Calculations on Hg3Cl2 (Fdd2, #43) with r²SCAN+D4 yield an energy of formation of -0.53 eV/atom. Calculations on Sr2Rh3Ga (R-3m) with DFT (r2SCAN) yield an energy of formation of -0.49 eV/atom. With DFT (r2SCAN), we obtain for Mg3HgSe4 (Pm-3m, #221) an energy of formation of -1.09 eV/atom. Calculations on TaNb2VN4 (Pmm2, #25) with WC yield an energy of formation of -1.56 eV/atom.